{"formula": "Cs2YPuSe4", "sg": "P2/m", "xc": "r²SCAN+rVV10 shifted to the HSE06 gap", "refractive index at 589 nm (nearly perpendicular to the ab plane)": 2.30, "refractive index at 589 nm (at 4° from a)": 2.55, "refractive index at 589 nm (along b)": 2.57}
{"formula": "K2CaCl4", "sg": "Pbam", "xc": "r²SCAN+rVV10 shifted to the HSE06 gap", "refractive index at 589 nm (along a)": 1.61, "refractive index at 589 nm (along b)": 1.61, "refractive index at 589 nm (along c)": 1.62}
{"formula": "K3MnCl5", "sg": "I4/mcm", "xc": "r²SCAN+U+rVV10 shifted to the HSE06 gap", "refractive index at 589 nm (across c)": 1.65, "refractive index at 589 nm (along c)": 1.66}
{"formula": "CsAgO2", "sg": "Cmcm", "xc": "r²SCAN shifted to the HSE06 gap", "refractive index at 589 nm (along a)": 1.63, "refractive index at 589 nm (along b)": 2.13, "refractive index at 589 nm (along c)": 2.33}
{"formula": "SrZnZr2N4", "sg": "Cmcm", "xc": "r²SCAN shifted to the HSE06 gap", "refractive index at 589 nm (along a)": 3.32, "refractive index at 589 nm (along b)": 3.09, "refractive index at 589 nm (along c)": 2.89}
{"formula": "C6H14N8O4S2", "sg": "C2/c", "xc": "r²SCAN+rVV10 shifted to the HSE06 gap", "refractive index at 589 nm (at 10° from a)": 1.55, "refractive index at 589 nm (along b)": 1.83, "refractive index at 589 nm (at 18° from c)": 1.96}
{"formula": "Rb2PdBr3Cl", "sg": "Amm2", "xc": "r²SCAN+rVV10 shifted to the HSE06 gap", "refractive index at 589 nm (along a)": 1.64, "refractive index at 589 nm (along b)": 1.95, "refractive index at 589 nm (along c)": 1.90}
{"formula": "Gd4TiO4Se4", "sg": "C2/m", "xc": "r²SCAN shifted to the HSE06 gap", "refractive index at 589 nm (along b)": 1.98, "refractive index at 589 nm (at 5° from c)": 2.57, "refractive index at 589 nm (nearly perpendicular to the bc plane)": 2.64}
{"formula": "PuTiF6", "sg": "P-1", "xc": "r²SCAN+U shifted to the HSE06 gap", "refractive index at 589 nm (at 59° from a)": 1.55, "refractive index at 589 nm (at 31° from a)": 1.58, "refractive index at 589 nm (at 19° from c)": 1.61}
{"formula": "NaCO2Br", "sg": "C2/m", "xc": "r²SCAN shifted to the HSE06 gap", "refractive index at 589 nm (along b)": 1.50, "refractive index at 589 nm (at 54° from c)": 1.51, "refractive index at 589 nm (at 30° from a)": 1.70}
{"formula": "La2CuInSe5", "sg": "Pnma", "xc": "r²SCAN shifted to the HSE06 gap", "refractive index at 589 nm (along a)": 3.48, "refractive index at 589 nm (along b)": 3.40, "refractive index at 589 nm (along c)": 3.35}
{"formula": "C14H16CoN6O4S2", "sg": "P-1", "xc": "r²SCAN+rVV10 shifted to the HSE06 gap", "refractive index at 589 nm (at 19° from b)": 1.66, "refractive index at 589 nm (at 35° from c)": 1.76, "refractive index at 589 nm (at 18° from a)": 1.86}
{"formula": "Na3Cd2RuO6", "sg": "C2/m", "xc": "r²SCAN shifted to the HSE06 gap", "refractive index at 589 nm (perpendicular to the ab plane)": 2.17, "refractive index at 589 nm (at 17° from b)": 2.50, "refractive index at 589 nm (at 17° from a)": 2.61}
{"formula": "K2TiMo3O12", "sg": "R-3m", "xc": "r²SCAN shifted to the HSE06 gap", "refractive index at 589 nm (across c)": 2.55, "refractive index at 589 nm (along c)": 2.61}
{"formula": "Cs3Sm2AcSe6", "sg": "C2/m", "xc": "r²SCAN+rVV10 shifted to the HSE06 gap", "refractive index at 589 nm (perpendicular to the ab plane)": 2.31, "refractive index at 589 nm (along b)": 2.41, "refractive index at 589 nm (along a)": 2.42}
{"formula": "C7H5ClN2O2", "sg": "P-1", "xc": "r²SCAN+rVV10 shifted to the HSE06 gap", "refractive index at 589 nm (at 36° from b)": 1.50, "refractive index at 589 nm (at 51° from a)": 1.97, "refractive index at 589 nm (at 27° from c)": 2.20}
{"formula": "RaCd2P2", "sg": "P-3m1", "xc": "r²SCAN+rVV10 shifted to the HSE06 gap", "refractive index at 589 nm (across c)": 3.84, "refractive index at 589 nm (along c)": 3.74}
{"formula": "KCuPaSe3", "sg": "Cmcm", "xc": "r²SCAN+rVV10 shifted to the HSE06 gap", "refractive index at 589 nm (along a)": 2.67, "refractive index at 589 nm (along b)": 2.35, "refractive index at 589 nm (along c)": 2.74}
{"formula": "Tl2CdF8", "sg": "C2/m", "xc": "r²SCAN shifted to the HSE06 gap", "refractive index at 589 nm (at 35° from c)": 1.62, "refractive index at 589 nm (along b)": 1.63, "refractive index at 589 nm (at 21° from a)": 1.71}
{"formula": "Rb2FeSnBr6", "sg": "Immm", "xc": "r²SCAN+U+rVV10 shifted to the HSE06 gap", "refractive index at 589 nm (along a)": 2.22, "refractive index at 589 nm (along b)": 2.21, "refractive index at 589 nm (along c)": 2.19}
{"formula": "CoGa2Br6Cl2", "sg": "C2/m", "xc": "r²SCAN+U+rVV10 shifted to the HSE06 gap", "refractive index at 589 nm (along b)": 1.88, "refractive index at 589 nm (at 19° from c)": 1.88, "refractive index at 589 nm (at 13° from a)": 1.94}
{"formula": "C9H10AgNO3", "sg": "P21", "xc": "r²SCAN+rVV10 shifted to the HSE06 gap", "refractive index at 589 nm (at 10° from c)": 1.68, "refractive index at 589 nm (along b)": 1.83, "refractive index at 589 nm (nearly perpendicular to the bc plane)": 1.89}
{"formula": "Pb2(OH)2BrCl", "sg": "Cm", "xc": "r²SCAN shifted to the HSE06 gap", "refractive index at 589 nm (perpendicular to the ab plane)": 2.08, "refractive index at 589 nm (along b)": 2.18, "refractive index at 589 nm (along a)": 2.31}
{"formula": "Ba2HTeO6", "sg": "P1", "xc": "r²SCAN shifted to the HSE06 gap", "refractive index at 589 nm (at 30° from b)": 1.82, "refractive index at 589 nm (at 45° from c)": 1.83, "refractive index at 589 nm (at 5° from a)": 2.14}